Simulation summary

1. In(SH)S in Pmn21: r2SCAN bulk modulus 53 GPa
2. HfRuRhIn intermetallic in #216: r2SCAN volume 16.5 Å³/atom
3. scandium zirconium oxide (Sc₃ZrO₆) in #11, neutral Sc monovacancy (site 1 of 3), cell size N_atoms = 40: PBEsol density of states within about 0.4 eV of the Fermi level 0.058 states/eV per atom
4. magnesium titanium sulfide (MgTi₈S₁₆) in #164: r2SCAN+rVV10 interband ε2 (3 eV) 4.2, interband ε2 (5 eV) 10